Simulation summary

At the DFT-HSE06 level, K2HgGeCl6 (space group R3) shows a calculated band gap of 1.8 eV.
According to DFT-HSE06, TlBiSe2 (space group R-3m) has a calculated least direct gap of 0.50 eV and a calculated band gap with spin-orbit coupling of 0.12 eV.
At the DFT-r2SCAN level, Co28Al (space group I-43m) shows an elastic constant (C11) of 352 GPa, an elastic constant (C12) of 148 GPa and an elastic constant (C44) of 52.7 GPa.
At the PET-OMat-S (machine-learned potential) level, Ru8Ni (space group I4/mmm) shows a volume of 14 Å³ per atom.
At the DFT-r2SCAN level, Cs2Ti5O11 (space group C2/m) shows a density of 4.00 g/cm³, an energy above competing phases of 0 meV/atom and a cohesive energy of 6.25 eV/atom.
At the DFT-r2SCAN level, FeNiPd6 (space group P4/mmm) shows an interband ε2 (3 eV) of 12 and an interband ε2 (5 eV) of 5.1.
At the r2SCAN+U level, Ni2ScAsO6 (space group R3) shows an electron density of states mass of 2.2 m_e, an effective density of conduction states at 300 K of 8.3e+19 per cm³, a distance to the next conduction band of its spin of 0.33 eV, a distance to the conduction bottom of the other spin of 0.15 eV, a hole mass of 7.0 m_e and a hole density of states mass of 11 m_e.
According to DFT-r2SCAN, YMgIn2 (space group P4/mmm) has a mean Bader charge (Y) of 1.38 e, a mean Bader charge (Mg) of 1.31 e and a mean Bader charge (In) of -1.35 e.
According to r2SCAN+U, FeVMoO7 (space group P-1) has an electron effective mass of 7.30 electron masses.
According to Boltzmann equation in r2SCAN, with K's mass set to 133, KMgAs (space group P4/nmm) (temperature: 300, mass of: K, mass: 133.0) has a share of the lattice thermal conductivity that is tunnelling between modes at 300 K by the Boltzmann equation in r2SCAN, with one element's mass changed of 2.13 %, a share of the heat-carrying phonons' scattering that is by four-phonon collisions at 300 K by the Boltzmann equation in r2SCAN, with one element's mass changed of 8.4 %, a free path beyond which half of the heat is carried at 300 K by the Boltzmann equation in r2SCAN, with one element's mass changed of 40.2 nm, a lattice thermal conductivity along a at 300 K by the Boltzmann equation in r2SCAN, with one element's mass changed of 3.44 W/(m K), a lattice thermal conductivity along b at 300 K by the Boltzmann equation in r2SCAN, with one element's mass changed of 3.44 W/(m K) and a lattice thermal conductivity along c at 300 K by the Boltzmann equation in r2SCAN, with one element's mass changed of 1.25 W/(m K).
According to r2SCAN+rVV10, Tl2SnSeS (space group P21/m) has a mean Bader charge (Tl) of 0.52 e, a mean Bader charge (Sn) of 0.81 e, a mean Bader charge (Se) of -0.87 e and a mean Bader charge (S) of -0.98 e.
At the optPBE-vdW level, the neutral fluorine interstitial in Bi2MnNiO6 (space group P21/c) (periodic cell with 40 atoms) shows a net spin moment of the cell of 19 μB and a largest spin moment on one atom of 2.755 μB.
At the DFT-PBEsol level, Li3AgTe (space group P63/m) (remark: without LO-TO splitting) shows a highest zone-center phonon of 342 cm⁻¹.
At the DFT-r2SCAN level, NaCe2N3 (space group Immm) shows a r2SCAN gap without the coupling of 1.38 eV.
In the lab, Li2O (Fm-3m) shows a formation enthalpy of -596 kJ/mol (298 K). According to MACE-MPA-0 (machine-learned potential), Li2O (space group P42/mnm) has a formation energy of -1.9 eV per atom.
According to DFT-r2SCAN, MnPd3Al2 (space group P4/mmm) has a bulk modulus of 153 GPa.